Simulation summary

| Compound | Space group | System | Functional | Remark | Result |
|---|---|---|---|---|---|
| HgAl2Te4 | I-4 | at 300 K | r²SCAN+rVV10 | - | phonon thermal conductivity in the a direction inside one 100 nm grain 1.1 W m⁻¹ K⁻¹; b-axis κ_ph within one 100 nm crystallite 1.1 W m⁻¹ K⁻¹; κ_L along c in a single 100 nm grain 0.97 W m⁻¹ K⁻¹ |
| Y5Co2Zn | I4/mcm, #140 | - | r²SCAN + spin-orbit coupling | - | orbital magnetic moment of cobalt with spins along c 0.056 Bohr magnetons; Co orbital moment for magnetization along the a axis 0.057 Bohr magnetons |
| FeB2 | Pnma | - | r²SCAN shifted to the HSE06 gap | - | calculated absorption threshold measured from the band-gap energy 0.23 eV; photon energy at which the direct absorption coefficient reaches 10 μm⁻¹ 1.62 eV; direct-transition absorption coefficient α(589 nm) 75 per μm; ideal solar cell efficiency for a 0.5 μm thick absorber with direct absorption only 26.1 % |
| Ba8RuTa15O48 | P312, #149 | - | r2SCAN meta-GGA | - | D_calc 6.92 g/cm³; formation energy with respect to competing phases 20 meV per atom; cohesion energy 7.03 eV atom⁻¹ |
| V5W4Rh | P4/mmm, #123 | - | r2SCAN meta-GGA | - | V_zz at the Rh nucleus -9.24 ×10²¹ V/m²; EFG asymmetry parameter η at the Rh site 0.00 |
| MgRuF6 | P-31c, #163 | - | HSE06 hybrid DFT | - | calculated energy gap 2.48 eV |
| P-3m1 BaMg2P2(0001) on Ia-3 La2O3(110) | - | - | r²SCAN+rVV10 with HSE06 band edges | - | band offset VBM(BaMg2P2) − VBM(La2O3) 2.40 eV; band offset CBM(BaMg2P2) − CBM(La2O3) -0.75 eV |
| Ba2SrPd9 | R-3m, #166 | - | r2SCAN meta-GGA | - | Ba 5d projected DOS at the Fermi level (states/eV per Ba atom) 0.13; Sr 4d projected DOS at the Fermi level (states/eV per Sr atom) 0.15; Pd 4d projected DOS at the Fermi level (states/eV per Pd atom) 0.93 |
| SrMnSbF | P4/nmm, #129 | Sr 3d5/2 level | HSE06 hybrid DFT | - | BE relative to the VBM 133.15 eV |
| C9H13EuN4O9 | P-1, #2 | - | r²SCAN+rVV10 | - | enthalpy of formation -0.77 eV atom⁻¹ |
| cubic GaN (110)/Ta2O5 (110) junction | - | - | r²SCAN+rVV10 with HSE06 band edges | - | band offset VBM(GaN) − VBM(Ta2O5) 1.30 eV; band offset CBM(GaN) − CBM(Ta2O5) -0.386 eV |
| YRuSb2 | P4/nmm, #129 | - | r2SCAN meta-GGA | - | optical dielectric constant (real part, 633 nm) -7.7; optical dielectric constant (imaginary part, 633 nm) 16 |
| K3ZnH5 | I4/mcm, #140 | - | r2SCAN meta-GGA | without LO-TO splitting | highest Γ-point phonon frequency 1579 cm^-1 |
| CaMg2Se3 | P-3m1, #164 | - | RS-DDH | - | calculated smallest direct gap 3.543 eV |
| Y3InO | P1, #1 | - | r²SCAN+rVV10 | - | C24 15.8 GPa; C25 1.8 GPa; C26 0.2 GPa; C34 7.0 GPa; C35 0.6 GPa; C36 8.6 GPa |
| AlB5N6 | P3m1, #156 | ε_biax = +1.5% in the (0001) plane | DFT (PBEsol) | - | lowest optical phonon frequency at Γ (imaginary shown as negative) 155.6 cm^-1; Tr(κ_L)/3 at 300 K 174.0 W m⁻¹ K⁻¹; 300 K lattice thermal conductivity (LTC) transverse to the c axis 223.5 W m⁻¹ K⁻¹; lattice thermal conductivity (κ_xx + κ_yy + κ_zz)/3 at 300 K with one isotope per element 210.4 W m⁻¹ K⁻¹ |
| Pnnm CaCl2(110) on Fd-3m Si(100) | - | - | r²SCAN+rVV10 | - | work of separation 0.569 J m⁻²; shortest nearest-neighbor distance across the interface 2.30 Å; interface dipole barrier -0.233 eV |
| GeSe2 | I4_1/amd, #141 | - | DFT (PBEsol) | - | near-Fermi-level density of states (DOS, window half-width ≈ 0.2 eV) 0.303 states/eV per atom |
| Cu2InGaSe4 | I-42m | - | HSE06 hybrid DFT | - | calculated direct band gap 0.83 eV; calculated E_gap with SO coupling 0.75 eV; calculated smallest same-k valence-to-conduction gap with SOC 0.75 eV |
| CaLaBi | I4/mmm, #139 | - | r²SCAN+rVV10 | - | CIELAB lightness L* 66; CIE 1976 a* coordinate -4; CIE b* -4; C*_ab 6 |
| Sn4Si4C5Ge3 | P1, #1 | Al_Si defect (site 2 of 4), 1-in-8 replacement | r2SCAN meta-GGA | - | unit-cell parameter a 3.557 Å; b-axis length 6.462 Å; cell parameter along the c axis 12.20 Å; average distance from the impurity site to the 2 nearest atoms 2.001 Å; change in average atomic volume 0.188 % |
| RaPdBr6 | R-3m, #166 | - | DFT (PBEsol) | - | enthalpy of formation -1.11 eV atom⁻¹ |
| KTaO3/BaTiO3 on KTaO3(001) | - | - | a dielectric-dependent hybrid + spin-orbit coupling | this method failed a lab check: barrier for electrons | band offset CBM(BaTiO3) − CBM(KTaO3) -0.214 eV |
| ABW-type RbAlSiO4 | - | Ti_Al defect | DD-RSH-CAM | - | donor level (+/0) above E_v 5.62 eV; donor level (+/0) below E_c 3.56 eV |
| Hf2Co5AlB2 | P4/mbm, #127 | - | r2SCAN meta-GGA | - | total spin magnetic moment with spin-orbit coupling 1.56 μB per formula unit |
| YBiO2S | P3m1 | - | HSE06 hybrid DFT | - | calculated smallest direct gap 3.803 eV |
| ScIr on InAlP2(001) | - | - | r2SCAN meta-GGA | - | interfacial energy γ 0.24 J m⁻² |
| SrCuSn | P-6m2, #187 | - | r2SCAN meta-GGA | - | mean Bader atomic volume of strontium 20.1 Å³; mean Bader atomic volume of copper 23.4 Å³; mean Bader atomic volume of tin 35.5 Å³ |
| PdGeS | Pca21 | - | r2SCAN meta-GGA | - | shear modulus G 63.4 GPa; Young's modulus E 161 GPa; Poisson's ratio (μ) 0.27; D_calc 6.77 g/cm³; inverse volume compressibility 118 GPa; universal elastic anisotropy index 0.38 |
| BaSr2WO6 | P2_1/c, #14 | - | r²SCAN shifted to the HSE06 gap | - | n (λ = 589 nm, E at 16° to c) 2.03; n (λ = 589 nm, E at 18° to a) 2.05; b-axis refractive index at 589 nm 2.06 |
| MgZr3Ti | C2/m, #12 | - | r2SCAN meta-GGA | - | electron occupation of the 4d subshell per zirconium atom 3.3; Zr 4d-band center vs. E_F (occupied states) -1.34 eV; electron occupation of the 3d subshell per titanium atom 2.8; Ti 3d-band center vs. E_F (occupied states) -1.20 eV |
| FrSH | I4/m, #87 | - | r²SCAN+rVV10 | - | m_e* 0.31 m0 |